Simulation summary

Formula  Symmetry  Case  Method  Remark  Result
MgAl2O4 spinel  Fd-3m, no. 227  Pr_Mg defect, Δμ at the growth limit of lowest defect ΔHf  r2SCAN with HSE06 band edges  further charges may be stable  formation energy with Fermi level at valence band top (charge +1) -1.97 eV; formation energy with Fermi level at valence band top (charge 0) 4.76 eV
PbTiO3  C2/c, no. 15  Va_Ti defect, Wyckoff position 4e (0, 0.7, 0.25), at the chemical potential limit most favorable to the defect  r2SCAN with HSE06 band edges  -  formation energy with Fermi level at valence band top (charge +1) 2.93 eV; formation energy with Fermi level at valence band top (charge 0) 3.60 eV; formation energy with Fermi level at valence band top (charge -1) 4.93 eV; formation energy with Fermi level at valence band top (charge -2) 6.36 eV; formation energy with Fermi level at valence band top (charge -4) 9.27 eV
Sr2CaWO6  P2_1/c, no. 14  Va_Sr defect, Δμ at the growth limit of lowest defect ΔHf  r2SCAN with HSE06 band edges  -  formation energy with Fermi level at valence band top (charge +2) 1.15 eV; formation energy with Fermi level at valence band top (charge +1) 2.01 eV; formation energy with Fermi level at valence band top (charge -1) 4.69 eV; formation energy with Fermi level at valence band top (charge -2) 6.27 eV
SiSeS  P2_1/c, no. 14  P_Si defect, Δμ at the growth limit of lowest defect ΔHf  r2SCAN+rVV10 with HSE06 band edges  -  formation energy with Fermi level at valence band top (charge +1) -0.86 eV; formation energy with Fermi level at valence band top (charge 0) 1.06 eV; formation energy with Fermi level at valence band top (charge -1) 3.11 eV
Ag6Mo10O33  P-1, no. 2  Ag_i defect, assuming phase equilibrium with the bulk decomposition products  r2SCAN with HSE06 band edges  further charges may be stable  formation energy with Fermi level at valence band top (charge +1) -1.44 eV; formation energy with Fermi level at valence band top (charge 0) 0.98 eV
Hg2GeSiAs4  I-4, no. 82  Va_As defect, Δμ at the growth limit of lowest defect ΔHf  r2SCAN+rVV10 with HSE06 band edges  further charges may be stable  formation energy with Fermi level at valence band top (charge 0) 1.48 eV; formation energy with Fermi level at valence band top (charge -1) 1.56 eV; formation energy with Fermi level at valence band top (charge -2) 2.32 eV
C14H10N6S4Zn  P2_12_12, no. 18  P_N defect, 4c site (0.05, 0.88, 0.98), in equilibrium with the host's decomposition products  r2SCAN+rVV10 with HSE06 band edges  -  formation energy with Fermi level at valence band top (charge +2) 2.19 eV; formation energy with Fermi level at valence band top (charge +1) 2.20 eV; formation energy with Fermi level at valence band top (charge 0) 3.49 eV
chalcopyrite CuAlSe2  I-42d, no. 122  Al_i defect, Δμ at the growth limit of lowest defect ΔHf  r2SCAN with HSE06 band edges  -  formation energy with Fermi level at valence band top (charge +2) 2.09 eV; formation energy with Fermi level at valence band top (charge +1) 2.76 eV; formation energy with Fermi level at valence band top (charge 0) 5.00 eV; formation energy with Fermi level at valence band top (charge -1) 6.57 eV; formation energy with Fermi level at valence band top (charge -2) 9.15 eV
LuBi3O6  R-3, no. 148  Sn_Bi defect, Δμ at the growth limit of lowest defect ΔHf  r2SCAN with HSE06 band edges  -  formation energy with Fermi level at valence band top (charge -1) 3.37 eV
ZnAlON  Pmc2_1, no. 26  Al_Zn defect, assuming phase equilibrium with the bulk decomposition products  r2SCAN with HSE06 band edges  -  formation energy with Fermi level at valence band top (charge +1) -1.58 eV; formation energy with Fermi level at valence band top (charge 0) 1.82 eV
ordered Ga0.25Al0.75N  Pm, no. 6  Mg_Al defect, 1a site (0.5, 0, 0.33), most favorable growth conditions for the defect  r2SCAN with HSE06 band edges  further charges may be stable  formation energy with Fermi level at valence band top (charge 0) 2.12 eV; formation energy with Fermi level at valence band top (charge -1) 3.00 eV
SrO3  Aea2, no. 41  H_i defect, assuming phase equilibrium with the bulk decomposition products  r2SCAN with HSE06 band edges  -  formation energy with Fermi level at valence band top (charge +1) 0.99 eV; formation energy with Fermi level at valence band top (charge 0) 0.52 eV; formation energy with Fermi level at valence band top (charge -1) 1.33 eV
C16H12K2O6  P2_1/c, no. 14  Va_C defect, 4e site (0.47, 0.07, 0.02), in equilibrium with the decomposition products of the host  r2SCAN+rVV10 with HSE06 band edges  Its formation energy is below zero at every Fermi level, so either the crystal takes up this defect in bulk, or a competing phase that would limit it isn't listed  formation energy with Fermi level at valence band top (charge 0) -0.19 eV; formation energy with Fermi level at valence band top (charge -1) 5.41 eV; formation energy with Fermi level at valence band top (charge -2) 9.57 eV
CsLiHgTe2  I-4m2, no. 119  La_Hg defect, Δμ at the growth limit of lowest defect ΔHf  r2SCAN+rVV10 with HSE06 band edges  -  formation energy with Fermi level at valence band top (charge +1) 0.59 eV; formation energy with Fermi level at valence band top (charge 0) 2.08 eV
ordered CdSe0.5S0.5  P-4m2, no. 115  N_S defect, Δμ at the growth limit of lowest defect ΔHf  r2SCAN+rVV10 with HSE06 band edges  -  formation energy with Fermi level at valence band top (charge +2) 3.19 eV; formation energy with Fermi level at valence band top (charge 0) 3.40 eV; formation energy with Fermi level at valence band top (charge -1) 3.88 eV
ordered In0.5Al0.5Sb  P-4m2, no. 115  Va_Sb defect, Δμ at the growth limit of lowest defect ΔHf  r2SCAN+rVV10 with HSE06 band edges  further charges may be stable  formation energy with Fermi level at valence band top (charge +3) 2.79 eV; formation energy with Fermi level at valence band top (charge +2) 2.65 eV; formation energy with Fermi level at valence band top (charge +1) 2.07 eV; formation energy with Fermi level at valence band top (charge 0) 2.66 eV; formation energy with Fermi level at valence band top (charge -1) 3.23 eV; formation energy with Fermi level at valence band top (charge -2) 4.32 eV